DFT results

HfS3 (Cmcm) / r²SCAN+rVV10 and r²SCAN / ⟨ħω_LO⟩ 34 meV
Ba2PdHfO6 (Fm-3m) / DFT-r2SCAN / ⟨ħω_LO⟩ 64 meV
AgMg2InTe4 (I-42m) / r²SCAN+rVV10 and r²SCAN / ⟨ħω_LO⟩ 26 meV
InGeS3 (P-31m) / r²SCAN+rVV10 and r²SCAN / ⟨ħω_LO⟩ 31 meV